Computed values

[LDA] cubic Ru7Co (Fm-3m), ε_biax = -0.8% in the (001) plane: electronic density of states near the Fermi level (within about 0.2 eV) = 1.012 states/eV per atom, E(ε) − E(0) = 3.162 meV/atom, mean in-plane stress σ∥ (positive = tensile) = -4.809 GPa
[PBEsol] rhombohedral Sn4PbSi3 (R3m), lattice parameters set to Sn4GeSi3 values: electronic density of states near the Fermi level (within about 0.2 eV) = 0.182 states/eV per atom
[MACE-MPA-0 (machine-learned potential)] monoclinic molybdenum diarsenide (MoAs2) (C2/m), [001] axis strained uniaxially by +1.5%: lowest ω_opt(Γ) (< 0 if imaginary) = 133.4 cm^-1
[r²SCAN+U] monoclinic CoV(PO4)2 (P2_1/m): dE_g/dP = -11.9 meV/GPa, theoretical dE_g/d ln V = 0.71 eV, logarithmic volume derivative of the magnetic moment = 0.02, B = 59.1 GPa
[r2SCAN] trigonal Fe2Co3Ga (P-3m1): mean atomic volume = 11 Å³/atom
[r2SCAN] tetragonal Zr2Al3 (P4/m): D(EF) = 0.50 per eV per atom
[r2SCAN] Pd7Ge (Fm-3m), (111) surface: hydrogen adsorption energy calculated with the r²SCAN functional = -0.66 eV, CO adsorption energy (r2SCAN) = -2.101 eV, E_ads(H) − E_ads(CO) (r²SCAN) = 1.44 eV
[r²SCAN + SOC] Cd4OS3 (Pmn21), electrons: S (300 K, doping 1e+18 cm⁻³) = -248 μV/K, S (300 K, doping 1e+19 cm⁻³) = -91 μV/K, S (300 K, doping 1e+20 cm⁻³) = -25 μV/K